r2SCAN gives WMoP2Sb2 [Cm] (+1.2% biaxial strain in the (001) plane) a distance from W to its farthest first-shell neighbor of 2.837 angstrom and a strain along the (001) plane normal of -0.853 %.